DFT results

At the DFT (r2SCAN) level, La2MgRu3 (space group No. 166) shows a unit cell volume (hexagonal axes, Z = 3) of 359.6 Å³ and a volume per atom of 19.98 Å³.
At the DFT (PBEsol) level, ZrTi3Au4 (space group No. 99) shows a unit cell volume of 137.5 Å³ and a number of atoms in the cell of 8.